Within r²SCAN, Zr2IrZn (space group Amm2) is found to have a principal component of the electric field gradient at the zinc site of 4.74 ×10²¹ V/m², an electric field gradient asymmetry η at the zinc nucleus of 0.48, an absolute value of the nuclear quadrupole coupling constant of zinc of 14.0 MHz and a highest zero-field quadrupole resonance frequency of the Zn nuclei of 4.02 MHz.
SrCo3Ge2 (space group P63/mmc) was studied in r²SCAN, where its principal component of the electric field gradient at the strontium site equals -2.45 ×10²¹ V/m², its electric field gradient asymmetry η at the strontium nucleus equals 0.00, its absolute value of the nuclear quadrupole coupling constant of strontium equals 18.1 MHz, its highest zero-field quadrupole resonance frequency of the Sr nuclei equals 3.01 MHz, its principal component of the electric field gradient at the germanium site equals -2.53 ×10²¹ V/m² and its electric field gradient asymmetry η at the germanium nucleus equals 0.00.
Within r²SCAN, ScAgGe (space group No. 62) is found to have a principal component of the electric field gradient at the scandium site of 1.07 ×10²¹ V/m², an electric field gradient asymmetry η at the scandium nucleus of 0.75, an absolute value of the nuclear quadrupole coupling constant of scandium of 5.69 MHz, a highest zero-field quadrupole resonance frequency of the Sc nuclei of 1.15 MHz, a principal component of the electric field gradient at the silver site of -2.02 ×10²¹ V/m² and an electric field gradient asymmetry η at the silver nucleus of 0.61.
double perovskite Ca$_2$ScSbO$_6$ was studied in r²SCAN, where its principal component of the electric field gradient at the calcium site equals -2.43 ×10²¹ V/m², its electric field gradient asymmetry η at the calcium nucleus equals 0.09, its absolute value of the nuclear quadrupole coupling constant of calcium equals 2.40 MHz, its highest zero-field quadrupole resonance frequency of the Ca nuclei equals 0.513 MHz, its principal component of the electric field gradient at the scandium site equals -0.56 ×10²¹ V/m² and its electric field gradient asymmetry η at the scandium nucleus equals 0.90.
Y$_4$AsTe$_3$ (space group No. 139) was studied in r2SCAN+rVV10, where its principal component of the electric field gradient at the arsenic site equals -7.62 ×10²¹ V/m², its electric field gradient asymmetry η at the arsenic nucleus equals 0.00, its absolute value of the nuclear quadrupole coupling constant of arsenic equals 57.3 MHz and its highest zero-field quadrupole resonance frequency of the As nuclei equals 28.7 MHz.
Within r²SCAN, CaFe$_5$Si$_3$ (space group No. 63) is found to have a principal component of the electric field gradient at the calcium site of 0.65 ×10²¹ V/m², an electric field gradient asymmetry η at the calcium nucleus of 0.03, an absolute value of the nuclear quadrupole coupling constant of calcium of 0.640 MHz and a highest zero-field quadrupole resonance frequency of the Ca nuclei of 0.137 MHz.
MgZnO$_2$ (space group No. 33) was studied in r²SCAN, where its principal component of the electric field gradient at the magnesium site equals 0.40 ×10²¹ V/m², its electric field gradient asymmetry η at the magnesium nucleus equals 0.55, its absolute value of the nuclear quadrupole coupling constant of magnesium equals 1.94 MHz, its highest zero-field quadrupole resonance frequency of the Mg nuclei equals 0.552 MHz, its principal component of the electric field gradient at the zinc site equals 0.79 ×10²¹ V/m² and its electric field gradient asymmetry η at the zinc nucleus equals 0.54.
Within r²SCAN, MgAg$_4$Ga$_2$ (space group No. 139) is found to have a principal component of the electric field gradient at the gallium site of -1.40 ×10²¹ V/m², an electric field gradient asymmetry η at the gallium nucleus of 0.01, an absolute value of the nuclear quadrupole coupling constant of gallium of 5.79 MHz and a highest zero-field quadrupole resonance frequency of the Ga nuclei of 2.89 MHz.
K$_2$Cu$_3$ZrF$_{12}$ (space group No. 5) was studied in r2SCAN+U, where its principal component of the electric field gradient at the potassium site equals 0.75 ×10²¹ V/m², its electric field gradient asymmetry η at the potassium nucleus equals 0.68, its absolute value of the nuclear quadrupole coupling constant of potassium equals 1.10 MHz, its highest zero-field quadrupole resonance frequency of the K nuclei equals 0.591 MHz, its principal component of the electric field gradient at the zirconium site equals -1.75 ×10²¹ V/m² and its electric field gradient asymmetry η at the zirconium nucleus equals 0.86.
Within r²SCAN, Ta$_5$Nb$_2$Pt (space group No. 12) is found to have a principal component of the electric field gradient at the niobium site of 6.04 ×10²¹ V/m², an absolute value of the nuclear quadrupole coupling constant of niobium of 46.7 MHz and a highest zero-field quadrupole resonance frequency of the Nb nuclei of 7.78 MHz.
Within r2SCAN+rVV10, GeP2S6 (space group R3) is found to have a principal component of the electric field gradient at the germanium site of -0.49 ×10²¹ V/m², an electric field gradient asymmetry η at the germanium nucleus of 0.00, an absolute value of the nuclear quadrupole coupling constant of germanium of 2.33 MHz and a highest zero-field quadrupole resonance frequency of the Ge nuclei of 0.389 MHz.
Ba2SrPd4Sb3 (space group P-4m2) was studied in r2SCAN+rVV10, where its principal component of the electric field gradient at the barium site equals -5.40 ×10²¹ V/m², its electric field gradient asymmetry η at the barium nucleus equals 0.77, its absolute value of the nuclear quadrupole coupling constant of barium equals 30.8 MHz, its highest zero-field quadrupole resonance frequency of the Ba nuclei equals 16.9 MHz, its principal component of the electric field gradient at the strontium site equals 11.0 ×10²¹ V/m² and its electric field gradient asymmetry η at the strontium nucleus equals 0.00.
Ce1 Cs2 Li2 Se4 (space group C2/m) was studied in r2SCAN+rVV10, where its principal component of the electric field gradient at the cesium site equals -6.40 ×10²¹ V/m², its electric field gradient asymmetry η at the cesium nucleus equals 0.03, its absolute value of the nuclear quadrupole coupling constant of cesium equals 0.531 MHz, its highest zero-field quadrupole resonance frequency of the Cs nuclei equals 0.114 MHz, its principal component of the electric field gradient at the lithium site equals -0.049 ×10²¹ V/m² and its electric field gradient asymmetry η at the lithium nucleus equals 0.80.
Y$_2$ZnAl$_3$ (space group No. 194) was studied in r²SCAN, where its principal component of the electric field gradient at the aluminum site equals 1.15 ×10²¹ V/m², its electric field gradient asymmetry η at the aluminum nucleus equals 0.75, its absolute value of the nuclear quadrupole coupling constant of aluminum equals 4.07 MHz and its highest zero-field quadrupole resonance frequency of the Al nuclei equals 1.12 MHz.
Within r2SCAN+rVV10, UTe2I2 (space group C2/m) is found to have a principal component of the electric field gradient at the iodine site of -15.5 ×10²¹ V/m², an electric field gradient asymmetry η at the iodine nucleus of 0.85, an absolute value of the nuclear quadrupole coupling constant of iodine of 259 MHz and a highest zero-field quadrupole resonance frequency of the I nuclei of 70.1 MHz.
Sr$_6$RhPt (space group No. 38) was studied in r2SCAN+rVV10, where its principal component of the electric field gradient at the rhodium site equals -2.08 ×10²¹ V/m² and its electric field gradient asymmetry η at the rhodium nucleus equals 0.62.